Computed values

Compound; Space group; Case; Method; Result
eldfellite (NaFe(SO4)2); -; temperature: 300 K; r2SCAN+U; median speed of heat-carrying phonons along the lowest-κ direction 1.4 km s⁻¹
V5Te4 (vanadium telluride); C2/m; temperature: 300 K; r2SCAN meta-GGA; "median speed of heat-carrying phonons along the lowest-κ direction 1.5 km s⁻¹; median τph (heat carriers, lowest-κ direction) 30 ps"
CaBi2Te4 (calcium bismuth telluride); R-3m; temperature: 300 K; r2SCAN+rVV10; "median speed of heat-carrying phonons along the lowest-κ direction 0.69 km s⁻¹; median τph (heat carriers, lowest-κ direction) 43 ps"
Ba4Mg(CN2)4F2; P21/c; at 300 K; r2SCAN meta-GGA; median speed of heat-carrying phonons 2.3 km s⁻¹
MnOF; Imma; at 300 K; r2SCAN+U; "median speed of heat-carrying phonons along the lowest-κ direction 2.0 km s⁻¹; median τph (heat carriers, lowest-κ direction) 7.4 ps"
FeAsO4; P-1; at 300 K; r2SCAN+U; "median speed of heat-carrying phonons along the lowest-κ direction 1.7 km s⁻¹; median τph (heat carriers, lowest-κ direction) 13 ps"
orthorhombic GeS2; -; temperature: 600 K; r2SCAN+rVV10; "median speed of heat-carrying phonons along the lowest-κ direction 1.0 km s⁻¹; median τph (heat carriers, lowest-κ direction) 2.0 ps"
AuSiF6; P-1; temperature: 300 K; r2SCAN+rVV10; median speed of heat-carrying phonons along the lowest-κ direction 1.8 km s⁻¹
NbS2Br2; P-1; at 600 K; r2SCAN+rVV10; "median speed of heat-carrying phonons along the lowest-κ direction 1.2 km s⁻¹; median τph (heat carriers, lowest-κ direction) 16 ps"
MnO2 (manganese oxide); P42/m; temperature: 600 K; r2SCAN+U; "median speed of heat-carrying phonons along the lowest-κ direction 3.0 km s⁻¹; median τph (heat carriers, lowest-κ direction) 31 ps"
ScUS3 (scandium uranium sulfide); Cmcm; temperature: 300 K; r2SCAN meta-GGA; "median phonon group velocity (heat-carrying modes, κ_max direction) 1.9 km s⁻¹; median τph (heat carriers, highest-κ direction) 11 ps"
HfTeO5; C2/c; temperature: 300 K; r2SCAN meta-GGA; "median phonon group velocity (heat-carrying modes, κ_max direction) 4.7 km s⁻¹; median τph (heat carriers, highest-κ direction) 7.5 ps"
ZrTeO5; C2/c; at 300 K; r2SCAN meta-GGA; "median phonon group velocity (heat-carrying modes, κ_max direction) 5.3 km s⁻¹; median τph (heat carriers, highest-κ direction) 7.0 ps"
ZnCrP2O7; P-1; temperature: 300 K; r2SCAN+U; "median phonon group velocity (heat-carrying modes, κ_max direction) 2.6 km s⁻¹; median τph (heat carriers, highest-κ direction) 2.8 ps"
MnGa2TeO8; Cmmm; temperature: 600 K; r2SCAN+U; "median phonon group velocity (heat-carrying modes, κ_max direction) 3.7 km s⁻¹; median τph (heat carriers, highest-κ direction) 4.1 ps"
LaMg2TaN4 (lanthanum magnesium tantalum nitride); Pmn21; temperature: 600 K; r2SCAN meta-GGA; "median phonon group velocity (heat-carrying modes, κ_max direction) 2.5 km s⁻¹; median τph (heat carriers, highest-κ direction) 12 ps"
ZrNF; P21/c; temperature: 300 K; r2SCAN meta-GGA; "median speed of heat-carrying phonons along the lowest-κ direction 2.8 km s⁻¹; median τph (heat carriers, lowest-κ direction) 6.6 ps"
CrTi2S6 (chromium titanium sulfide); C2/m; temperature: 600 K; r2SCAN+rVV10; "median speed of heat-carrying phonons along the lowest-κ direction 1.9 km s⁻¹; median τph (heat carriers, lowest-κ direction) 9.9 ps"
CdGa4As4Se; R3m; temperature: 600 K; r2SCAN meta-GGA; "median phonon group velocity (heat-carrying modes, κ_max direction) 1.6 km s⁻¹; median τph (heat carriers, highest-κ direction) 10 ps"
Ti3O5 (titanium oxide); C2/m; temperature: 300 K; r2SCAN+U; "median speed of heat-carrying phonons along the lowest-κ direction 2.8 km s⁻¹; median τph (heat carriers, lowest-κ direction) 9.8 ps"
GeSeS; Pmm2; temperature: 300 K; r2SCAN+rVV10; "median speed of heat-carrying phonons along the lowest-κ direction 1.2 km s⁻¹; median τph (heat carriers, lowest-κ direction) 34 ps"
ZrSi2; Cmcm; at 300 K; r2SCAN meta-GGA; "median speed of heat-carrying phonons along the lowest-κ direction 3.4 km s⁻¹; median τph (heat carriers, lowest-κ direction) 25 ps"
beta-Ge3N4; -; temperature: 300 K; r2SCAN meta-GGA; "median speed of heat-carrying phonons along the lowest-κ direction 2.8 km s⁻¹; median τph (heat carriers, lowest-κ direction) 34 ps"
CsYCdSe3 (cesium yttrium cadmium selenide); Cmcm; temperature: 600 K; r2SCAN+rVV10; "median phonon group velocity (heat-carrying modes, κ_max direction) 1.3 km s⁻¹; median τph (heat carriers, highest-κ direction) 3.2 ps"
La2OS2; Pnma; temperature: 300 K; r2SCAN meta-GGA; "median speed of heat-carrying phonons along the lowest-κ direction 1.5 km s⁻¹; median τph (heat carriers, lowest-κ direction) 24 ps"
Rb2Pd3S4 (rubidium palladium sulfide); Fmmm; temperature: 300 K; r2SCAN meta-GGA; "median phonon group velocity (heat-carrying modes, κ_max direction) 1.5 km s⁻¹; median τph (heat carriers, highest-κ direction) 5.5 ps"
rosiaite (PbSb2O6); -; temperature: 300 K; r2SCAN meta-GGA; "median phonon group velocity (heat-carrying modes, κ_max direction) 1.8 km s⁻¹; median τph (heat carriers, highest-κ direction) 3.7 ps"
MgPtTeO6; P-31c; temperature: 600 K; r2SCAN meta-GGA; "median phonon group velocity (heat-carrying modes, κ_max direction) 2.4 km s⁻¹; median τph (heat carriers, highest-κ direction) 7.3 ps"
Ce2CdO2Se2; P42/nmc; temperature: 600 K; r2SCAN meta-GGA; "median phonon group velocity (heat-carrying modes, κ_max direction) 1.7 km s⁻¹; median τph (heat carriers, highest-κ direction) 3.8 ps"
SnBSe3; P1; temperature: 300 K; r2SCAN+rVV10; "median speed of heat-carrying phonons along the lowest-κ direction 1.1 km s⁻¹; median τph (heat carriers, lowest-κ direction) 18 ps"
Al5As3Se3; Pmm2; temperature: 300 K; r2SCAN meta-GGA; "median phonon group velocity (heat-carrying modes, κ_max direction) 2.0 km s⁻¹; median τph (heat carriers, highest-κ direction) 31 ps"
MnO(OH); Pnma; temperature: 300 K; r2SCAN+U; "median speed of heat-carrying phonons along the lowest-κ direction 2.6 km s⁻¹; median τph (heat carriers, lowest-κ direction) 21 ps"